First-principles data

According to SevenNet-l3i5 (machine-learned potential), NiAuSn4 (space group P4/mmm) has a lowest ω_opt(Γ) (< 0 if imaginary) of 24.11 cm⁻¹.